vdW-DF-C09 predicts that a freestanding sheet of InSe (uniaxial ε = -0.8% along the shortest lattice translation) has a computed minimum direct band gap of 1.651 eV.

vdW-DF2 gives Mg2Al2Te4Se in P-3m1 (-0.5% axial strain in the [1-100] direction) a strain-induced change in total energy of 0.138 meV atom⁻¹ and a σ (uniaxial, tension positive) of -0.255 GPa.

HSEsol predicts that Pd3Ni3Ag2AuSn6 in R3 has a density of electronic states g(E) within roughly 0.4 eV on either side of the Fermi level of 0.264 states/eV per atom.

r2SCAN+rVV10 gives a disordered solid solution of Pb0.875Ni0.125S in Fm-3m a volume of 25 Å3/atom.